compound & symmetry & system & functional & mean isomer shift against InSb [mm/s] \\
\hline
Mn7Sb10O18Br8 & P-1 & 121Sb Mössbauer spectrum & r2SCAN+rVV10 & -4.09 \\
triclinic YSbO$_{4}$ & P$\bar{1}$, No. 2 & 121Sb Mössbauer spectroscopy & DFT-r2SCAN & 8.22 \\
hexagonal CoScSb & P$\bar{6}$2m, No. 189 & 121Sb Mössbauer spectroscopy & DFT-r2SCAN & 2.50 \\
monoclinic GaBaSb$_{3}$ & Cc, No. 9 & 121Sb Mössbauer spectroscopy & r2SCAN+rVV10 & -1.16 \\